Simulation summary

compound, symmetry, method, result
La2Fe2Al2C, C2/m, OFR2, conventional cell volume (14 atoms) 259.3 Å³
Cd3SeTe2, P-3m1, PET-OMAD-S (machine-learned potential), volume of the conventional unit cell (Z = 1) 152.5 Å³